Computed values

Formula	Space group	Method	Energy width ΔE of the transparent range above the lowest plasmon resonance [eV]	Energy width of the hyperbolic regime [eV]	Chroma √(a*² + b*²)	Perceptual lightness L*	CIELAB a*	b* component in CIE L*a*b* color space
In4Ge4O13F	F-43m	r²SCAN+rVV10	3.05	0.00	12	32	-2	-12